We ran GGA-PBE on La3Mn2As2F7 (Imm2) and found that its unit cell volume is 515.8 Å³ and its number of formula units Z is 2.

We ran r²SCAN on monoclinic Y4SiO8 (C2/m, monoclinic) and found that its unit cell volume is 355.3 Å³, its number of formula units Z is 2 and its volume per atom is 13.66 Å³.

When AgFeV2O7 (P-1) is calculated with r2SCAN+U, the unit cell volume is 283.6 Å³ and the number of formula units Z is 2.

When rhombohedral Y2PTe (R-3m, rhombohedral) is calculated with r2SCAN+rVV10, the unit cell volume (hexagonal axes, 12 atoms) is 308.0 Å³.